CuPdSe2 (space group P-1) was studied in DFT (r2SCAN), where its unscreened Drude plasma energy equals 1.94 eV, its minimum Drude plasma frequency over polarization directions equals 1.22 eV, its lowest plasmon excitation energy equals 17.71 eV, its solar absorptivity of the opaque material equals 57 %, its visible transmittance T_vis at a film thickness of 10 nm equals 32 % and its hyperbolic bandwidth equals 0.00 eV.

UTc2Cu (space group No. 123) was studied in DFT (r2SCAN), where its unscreened Drude plasma energy equals 6.03 eV, its minimum Drude plasma frequency over polarization directions equals 5.32 eV, its lowest plasmon excitation energy equals 14.86 eV, its Q_LSP (−ε′/ε″) at 633 nm equals 0.10, its solar absorptivity of the opaque material equals 33 % and its visible transmittance T_vis at a film thickness of 10 nm equals 12 %.

sodalite-type Ca4Al6O13(100) on top of cation-ordered rock-salt Li3NbO4(100) was studied in r2SCAN+rVV10, where its work of separation equals 1.23 J/m2, its shortest interfacial contact distance equals 1.77 Å and its interface dipole barrier equals -0.129 eV.

the SmCu4Ag(110) surface (space group No. 216) was studied in DFT (r2SCAN), where its E_surf equals 1.54 J/m2.

melt-quenched amorphous Te-As-S-Se (20 at.% As, 13 at.% S and 7 at.% Se, balance Te) was studied in r2SCAN+rVV10 (remark: a learned potential made the glass), where its mass per unit volume equals 5.11 g/cm³.

Within DFT (r2SCAN), Ti6Ga2C (space group Fm-3m) is found to have a site magnetic moment (max.) of 0.27 μB, a magnetisation μ_0M of 0.26 T, an abs(P(E_F)) of 10 % and an energy of the lowest non-ferromagnetic order relative to the ferromagnetic state of 9 meV per magnetic atom.

Within r2SCAN+rVV10, BaPtBiAs (space group No. 63) is found to have an avg. Bader vol. (Ba) of 26.8 Å3, an avg. Bader vol. (Pt) of 23.2 Å3, an avg. Bader vol. (Bi) of 37.5 Å3 and an avg. Bader vol. (As) of 19.9 Å3.

CuAl2-type FeGe2 (at 3 GPa) was studied in PBEsol+DMFT, where its maximum dynamically screened moment of a d shell in the paramagnetic state equals 0.849 μB, its maximum instantaneous local moment of a d shell equals 1.854 μB and its quasiparticle mass enhancement equals 2.428.

Within r2SCAN + SOC, positive charge carriers (holes) in KZnAs (space group No. 194) (remark: The undoped crystal's own electrons and holes change the coefficient by 10 μV/K or more up to 10¹⁸ per cm³ at 900 K, and the second set's often at heavier doping and lower temperature too. Those values hang on the gap, and on giving electrons and holes the same relaxation time. r2SCAN usually makes a gap too narrow. HSE06 gives these bands a gap of 1.15 eV) is found to have a highest power factor normalised by the relaxation time at 300 K with a Seebeck coefficient of magnitude no less than 100 microvolts per K of 5.0 ×10¹⁰ W/(m K² s).

La2NiPd4Sb3 (space group P-4m2) was studied in DFT (r2SCAN), where its La 5d projected DOS at the Fermi level (states/eV per La atom) equals 0.59, its La 4f projected DOS at the Fermi level (states/eV per La atom) equals 0.088, its Ni 3d projected DOS at the Fermi level (states/eV per Ni atom) equals 1.60, its Pd 4d projected DOS at the Fermi level (states/eV per Pd atom) equals 0.28, its Sb 5s projected DOS at the Fermi level (states/eV per Sb atom) equals 0.023 and its Sb 5p projected DOS at the Fermi level (states/eV per Sb atom) equals 0.37.

Within r2SCAN with HSE06 band edges, interstitial H in wurtzite GaN (space group P63mc) (in the growth that favours it most) is found to have a formation energy at the VBM for charge state +1 of 0.31 eV and a formation energy at the VBM for charge state -1 of 5.68 eV.

Zr2RuAu (space group P4/mmm) was studied in DFT (r2SCAN), where its modulus of elasticity in shear equals 42.2 GPa, its modulus of elasticity equals 116 GPa, its negative ratio of transverse to axial strain equals 0.38, its theoretical density equals 10.7 g/cm³, its bulk modulus B equals 162 GPa and its universal anisotropy equals 0.29.